Simulation summary

r2SCAN+SOC run on Na2SrP4O12 (P4/nbm, no. 125) finished: valence spin splitting = 0.00 meV, valence spin splitting coefficient α = 0.00 eV Å, conduction spin splitting = 0.00 meV, conduction spin splitting coefficient α = 0.00 eV Å
r2SCAN+SOC run on mascagnite ((NH4)2SO4) finished: valence spin splitting = 0.00 meV, valence spin splitting coefficient α = 0.00 eV Å, conduction spin splitting = 0.00 meV, conduction spin splitting coefficient α = 0.00 eV Å
r2SCAN+SOC run on C17H14N2O2 (P-1) finished: valence spin splitting = 0.00 meV, valence spin splitting coefficient α = 0.00 eV Å, conduction spin splitting = 0.00 meV, conduction spin splitting coefficient α = 0.00 eV Å
r2SCAN+SOC run on RhGeSe (P21, no. 4) finished: valence spin splitting = 26 meV, conduction spin splitting = 7 meV, conduction spin splitting coefficient α = 0.24 eV Å
r2SCAN+SOC run on RbTlCu2I4 (I222) finished: valence spin splitting = 130 meV, conduction spin splitting = 260 meV, conduction spin splitting coefficient α = 1.3 eV Å
r2SCAN+SOC run on PtSnS4 (P2/m, no. 10) finished: valence spin splitting = 0.00 meV, valence spin splitting coefficient α = 0.00 eV Å, conduction spin splitting = 0.00 meV, conduction spin splitting coefficient α = 0.00 eV Å
r2SCAN+SOC run on In3PaF8 (Pm-3m) finished: valence spin splitting = 0.00 meV, valence spin splitting coefficient α = 0.00 eV Å, conduction spin splitting = 0.00 meV, conduction spin splitting coefficient α = 0.00 eV Å
r2SCAN+SOC run on CaAlSiH (P3m1) finished: valence spin splitting = 0.00 meV, valence spin splitting coefficient α = 0.05 eV Å, conduction spin splitting = 0.00 meV
r2SCAN+SOC run on Rb6AlP3 (P21/m) finished: valence spin splitting = 0.00 meV, valence spin splitting coefficient α = 0.00 eV Å, conduction spin splitting = 0.00 meV, conduction spin splitting coefficient α = 0.00 eV Å
r2SCAN+SOC run on MgInCl3 (Pnma, no. 62) finished: valence spin splitting = 0.00 meV, valence spin splitting coefficient α = 0.00 eV Å, conduction spin splitting = 0.00 meV, conduction spin splitting coefficient α = 0.00 eV Å
r2SCAN+SOC run on NH4PO2N2H4 (P21/c, no. 14) finished: valence spin splitting = 0.00 meV, valence spin splitting coefficient α = 0.00 eV Å, conduction spin splitting = 0.00 meV, conduction spin splitting coefficient α = 0.00 eV Å
r2SCAN+SOC run on Cs2SnBr5Cl (I4mm, no. 107) finished: valence spin splitting = 0.00 meV, conduction spin splitting = 0.00 meV
r2SCAN+SOC run on Pb5TeO8 (P21/c, no. 14) finished: valence spin splitting = 0.00 meV, valence spin splitting coefficient α = 0.00 eV Å, conduction spin splitting = 0.00 meV, conduction spin splitting coefficient α = 0.00 eV Å
r2SCAN+SOC run on RaMg2(AsO4)2 (R-3, no. 148) finished: valence spin splitting = 0.00 meV, valence spin splitting coefficient α = 0.00 eV Å, conduction spin splitting = 0.00 meV, conduction spin splitting coefficient α = 0.00 eV Å
r2SCAN+SOC run on CsAlSbH (R3m, no. 160) finished: valence spin splitting = 0.00 meV, conduction spin splitting = 10 meV
r2SCAN+SOC run on Mg2Ga2Se5 (P-3m1, no. 164) finished: valence spin splitting = 0.00 meV, valence spin splitting coefficient α = 0.00 eV Å, conduction spin splitting = 0.00 meV, conduction spin splitting coefficient α = 0.00 eV Å
r2SCAN+SOC run on Rb2MgAt4 (I4/mmm) finished: valence spin splitting = 0.00 meV, valence spin splitting coefficient α = 0.00 eV Å, conduction spin splitting = 0.00 meV, conduction spin splitting coefficient α = 0.00 eV Å
r2SCAN+SOC run on ordered Mg0.75Hg0.25Se (Pmn21, no. 31) finished: valence spin splitting = 0.00 meV, valence spin splitting coefficient α = 0.06 eV Å, conduction spin splitting = 0.00 meV
r2SCAN+SOC run on C6H14Bi2I8N2O4S2 (P21, no. 4) finished: valence spin splitting = 29 meV, valence spin splitting coefficient α = 0.21 eV Å, conduction spin splitting = 41 meV, conduction spin splitting coefficient α = 0.25 eV Å
r2SCAN+SOC run on ZnCr2O7 (P21, no. 4) finished: valence spin splitting = 0.00 meV, conduction spin splitting = 3 meV
r2SCAN+SOC run on TlSb5S8 (Pc, no. 7) finished: valence spin splitting = 4 meV, conduction spin splitting = 57 meV
r2SCAN+SOC run on NaMgSbS3 (P21/m, no. 11) finished: valence spin splitting = 0.00 meV, valence spin splitting coefficient α = 0.00 eV Å, conduction spin splitting = 0.00 meV, conduction spin splitting coefficient α = 0.00 eV Å
r2SCAN+SOC run on Rb2ZrTeS2 (Cmcm) finished: valence spin splitting = 0.00 meV, valence spin splitting coefficient α = 0.00 eV Å, conduction spin splitting = 0.00 meV, conduction spin splitting coefficient α = 0.00 eV Å
r2SCAN+SOC run on Cs2S2O3·H2O (C2/m) finished: valence spin splitting = 0.00 meV, valence spin splitting coefficient α = 0.00 eV Å, conduction spin splitting = 0.00 meV, conduction spin splitting coefficient α = 0.00 eV Å
r2SCAN+SOC run on PbCdOF2 (Cmcm, no. 63) finished: valence spin splitting = 0.00 meV, valence spin splitting coefficient α = 0.00 eV Å, conduction spin splitting = 0.00 meV, conduction spin splitting coefficient α = 0.00 eV Å
r2SCAN+SOC run on BiBO3 (R3m, no. 160) finished: valence spin splitting = 0.00 meV, conduction spin splitting = 25 meV, conduction spin splitting coefficient α = 0.53 eV Å
r2SCAN+SOC run on Li2Ag4P6O18·2H2O (P-1, no. 2) finished: valence spin splitting = 0.00 meV, valence spin splitting coefficient α = 0.00 eV Å, conduction spin splitting = 0.00 meV, conduction spin splitting coefficient α = 0.00 eV Å
r2SCAN+SOC run on Cs3K2AuSb2 (R-3m, no. 166) finished: valence spin splitting = 0.00 meV, valence spin splitting coefficient α = 0.00 eV Å, conduction spin splitting = 0.00 meV, conduction spin splitting coefficient α = 0.00 eV Å
r2SCAN+SOC run on Na3Ga(HPO4)(PO4)(OH) (C2/m, no. 12) finished: valence spin splitting = 0.00 meV, valence spin splitting coefficient α = 0.00 eV Å, conduction spin splitting = 0.00 meV, conduction spin splitting coefficient α = 0.00 eV Å
r2SCAN+SOC run on Cs3BiSe3 (P213, no. 198) finished: valence spin splitting = 4 meV, conduction spin splitting = 16 meV, conduction spin splitting coefficient α = 0.17 eV Å
r2SCAN+SOC run on RhGeTe3 (R-3, no. 148) finished: valence spin splitting = 0.00 meV, valence spin splitting coefficient α = 0.00 eV Å, conduction spin splitting = 0.00 meV, conduction spin splitting coefficient α = 0.00 eV Å
r2SCAN+SOC run on VOCl3 (Pnma) finished: valence spin splitting = 0.00 meV, valence spin splitting coefficient α = 0.00 eV Å, conduction spin splitting = 0.00 meV, conduction spin splitting coefficient α = 0.00 eV Å